Computed values

Q: What does hybrid DFT (HSE06) give for a H interstitial defect (H_i) in orthorhombic MgSiN2 [Pna21]?
A: The transition level above valence band (+1/-1) is 3.36 eV and the transition level below conduction band (+1/-1) is 2.17 eV.

Q: What does r2SCAN with HSE06 band edges give for the S self-interstitial (S_i) in Cu10Te4S13 [Cm]?
A: The transition level above valence band (+2/+1) is 0.04 eV and the transition level below conduction band (+2/+1) is 1.21 eV.

Q: What does r2SCAN with HSE06 band edges give for an Al substitutional on Ge (Al_Ge) in Ag2MgGeS4 [I-4]?
A: The transition level above valence band (0/-1) is 0.25 eV and the transition level below conduction band (0/-1) is 2.18 eV.

Q: What does r2SCAN+rVV10 with HSE06 band edges give for the Sb self-interstitial (Sb_i) in GaAl2Sb3 [Cc]?
A: The transition level above valence band (+1/0) is 0.28 eV, the transition level below conduction band (+1/0) is 1.30 eV, the transition level above valence band (0/-1) is 0.61 eV and the transition level below conduction band (0/-1) is 0.97 eV.

Task: estimate the r2SCAN with HSE06 band edges result for a Fe substitutional on Be (Fe_Be) in wurtzite BeTe.
Answer: transition level above valence band (+1/0) 0.19 eV, transition level below conduction band (+1/0) 2.73 eV, transition level above valence band (0/-1) 1.61 eV and transition level below conduction band (0/-1) 1.31 eV

Task: estimate the r2SCAN with HSE06 band edges result for an Er substitutional on Ca (Er_Ca) in orthorhombic CaTiO3 [Pnma] (remark: further charges may be stable; By its imaginary polar vibration the perfect crystal would distort at 0 K, and these numbers are for the undistorted form; 4f levels left out).
Answer: transition level above valence band (+1/0) 3.92 eV and transition level below conduction band (+1/0) 0.00 eV

Q: What does hybrid DFT (HSE06) give for a Pb substitutional on Tl (Pb_Tl) in TlCuThSe3 [Cmcm]?
A: The transition level above valence band (+1/0) is 1.85 eV, the transition level below conduction band (+1/0) is 0.41 eV, the transition level above valence band (0/-1) is 2.00 eV and the transition level below conduction band (0/-1) is 0.26 eV.

Task: estimate the r2SCAN with HSE06 band edges result for Bi on the Zn site (Bi_Zn) in Bi2ZnZrO6 [R3] (remark: further charges may be stable).
Answer: transition level above valence band (+1/-1) 3.16 eV and transition level below conduction band (+1/-1) 1.10 eV

Q: What does r2SCAN with HSE06 band edges give for F on O's site in SnGe3O8 [Immm] (site 4j at 0.5 0 0.31) (remark: further charges may be stable)?
A: The transition level above valence band (+1/0) is 3.26 eV and the transition level below conduction band (+1/0) is 0.02 eV.

Task: estimate the hybrid DFT (HSE06) result for a Cr substitutional on Ga (Cr_Ga) in Sr2GaSiP [P21/m].
Answer: transition level above valence band (0/-1) 0.32 eV and transition level below conduction band (0/-1) 0.12 eV

Q: What does hybrid DFT (HSE06) give for a Si substitutional on Al (Si_Al) in CdAlAsSe [R3m]?
A: The transition level above valence band (+1/0) is 1.99 eV and the transition level below conduction band (+1/0) is 0.02 eV.

Task: estimate the DFT (r2SCAN) result for the C–F complex (C_O–F_i) in monoclinic HfO2 (remark: C_O–F_i(+5) can rearrange into a lower defect; C_O–F_i(+5) may not be converged; C_O–F_i(+4) can rearrange into a lower defect; C_O–F_i can rearrange into a lower defect).
Answer: transition level above valence band (+5/+4) 0.49 eV

Task: estimate the r2SCAN with HSE06 band edges result for Al on Si's site in Sr3Ga3SbSi2O14 [P321].
Answer: transition level above valence band (+1/0) 0.59 eV, transition level below conduction band (+1/0) 4.92 eV, transition level above valence band (0/-1) 1.47 eV and transition level below conduction band (0/-1) 4.04 eV

Q: What does DD-RSH-CAM give for a C substitutional on As (C_As) in ZnGa4As4S [R3m] (site 3a: 0 0 0.75)?
A: The transition level above valence band (0/-1) is 0.04 eV and the transition level below conduction band (0/-1) is 1.58 eV.

Q: What does hybrid DFT (HSE06) give for a vacant P site (Vac_P) in Cd2SnSiP4 [I-4] (remark: further charges may be stable)?
A: The transition level above valence band (+3/+1) is 0.01 eV, the transition level below conduction band (+3/+1) is 1.94 eV, the transition level above valence band (+1/0) is 1.00 eV, the transition level below conduction band (+1/0) is 0.95 eV, the transition level above valence band (0/-1) is 1.27 eV and the transition level below conduction band (0/-1) is 0.69 eV.

Task: estimate the PBE0 result for the Ga–Y complex (Ga_Al–Y_Al) in w-AlN.
Answer: transition level above valence band (+1/0) 0.50 eV

Task: estimate the hybrid DFT (HSE06) result for a Sn substitutional on Bi (Sn_Bi) in Bi4Ta2O11 [P-1] (2i site at (0.07, 0.05, 0.32)).
Answer: transition level above valence band (+1/-1) 1.73 eV and transition level below conduction band (+1/-1) 2.33 eV

Task: estimate the r2SCAN with HSE06 band edges result for a vacant Ge site (Vac_Ge) in Bi12GeO20 [I23].
Answer: transition level above valence band (+1/-4) 1.35 eV and transition level below conduction band (+1/-4) 2.27 eV

Q: What does hybrid DFT (HSE06) give for a Mg substitutional on Y (Mg_Y) in YBiSe3 [P21/m]?
A: The transition level above valence band (0/-1) is 0.01 eV and the transition level below conduction band (0/-1) is 1.90 eV.

Task: estimate the r2SCAN with HSE06 band edges result for a Ho substitutional on Cs (Ho_Cs) in NH4CsF2 [Pnma] (remark: further charges may be stable; 4f levels left out).
Answer: transition level above valence band (+2/+1) 5.59 eV and transition level below conduction band (+2/+1) 2.13 eV

Q: What does DD-RSH-CAM give for Nb on Hf's site in Ba4Hf3O10 [I4/mmm] (site 2a at 0 0 0)?
A: The transition level above valence band (+1/0) is 4.48 eV, the transition level below conduction band (+1/0) is 1.96 eV, the transition level above valence band (0/-1) is 5.12 eV and the transition level below conduction band (0/-1) is 1.32 eV.

Q: What does r2SCAN with HSE06 band edges give for an O substitutional on P (O_P) in ZnSnAsP [I212121]?
A: The transition level above valence band (+1/-1) is 0.66 eV and the transition level below conduction band (+1/-1) is 0.47 eV.

Q: What does r2SCAN with HSE06 band edges give for Mg on In's site in AgZn3InS5 [P1] (site 1a at 0.5 0.74 0.2) (remark: further charges may be stable)?
A: The transition level above valence band (0/-1) is 0.34 eV and the transition level below conduction band (0/-1) is 2.07 eV.

Q: What does hybrid DFT (HSE06) give for a vacant Mg site (Vac_Mg) in Ca3MgO4 [Cmmm] (remark: further charges may be stable)?
A: The transition level above valence band (+2/+1) is 0.33 eV, the transition level below conduction band (+2/+1) is 5.28 eV, the transition level above valence band (+1/-1) is 0.59 eV, the transition level below conduction band (+1/-1) is 5.02 eV, the transition level above valence band (-1/-2) is 0.78 eV and the transition level below conduction band (-1/-2) is 4.83 eV.